Computed values

CdBe6S7 (space group R3m) by hybrid DFT (HSE06) => unit cell volume (hexagonal axes) 656.4 Å³, number of formula units Z 3
yttrium gold oxide Y2AuO4 (space group I4/mmm) by DFT (r2SCAN) => unit cell volume 189.7 Å³, number of formula units Z 2
ordered Si0.625Ge0.375 (space group P-43m) by PET-OMat-S (machine-learned potential) => unit cell volume 172.2 Å³, number of atoms in the cell 8
intermetallic MgSc2Al (space group Fm-3m) by hybrid DFT (HSE06) => unit cell volume (16 atoms) 331.6 Å³
intermetallic CaLaPd2Cu2 (space group P-3m1) by DFT (r2SCAN) => unit cell volume (6 atoms) 125.2 Å³
intermetallic Ca3AgIn12 (space group P4/mmm) by DFT (r2SCAN) => unit cell volume 402.1 Å³, number of atoms in the cell 16
KTe2O6 (space group Fd-3m) by DFT (r2SCAN) => unit cell volume (72 atoms) 1119 Å³
wurtzite MgTe (space group P63mc) by r2SCAN+D3(BJ) => unit cell volume (Z = 2) 132.5 Å³
lanthanum magnesium zinc nitride La2MgZnN (space group P4/mmm) by HISS => unit cell volume (Z = 1) 114.0 Å³
potassium lithium yttrium fluoride K2LiYF6 (space group Fm-3m) by DFT (r2SCAN) => unit cell volume (Z = 4) 588.0 Å³
zinc gold iodide ZnAu2I4 (space group I41/a) by r2SCAN+rVV10 => unit cell volume 1002 Å³, number of atoms in the cell 28
scheelite-type AgTcO4 (space group I41/a) by r2SCAN+rVV10 => unit cell volume (Z = 4) 314.9 Å³, volume per atom 13.12 Å³
LuAsSe2Te2 (space group P-6m2) by PBE+D3(BJ) => unit cell volume 156.2 Å³, number of atoms in the cell 6, volume per atom 26.04 Å³
R8 Ge (space group R-3) by DFT-PBE => unit cell volume (hexagonal axes, 24 atoms) 519.3 Å³, volume per atom 21.64 Å³
ordered MgS0.5Se0.5 (space group P-4m2) by PBE+D3(BJ) => unit cell volume 98.35 Å³, number of atoms in the cell 4
intermetallic W5NiIr4 (space group Pmma) by DFT (r2SCAN) => unit cell volume (20 atoms) 290.8 Å³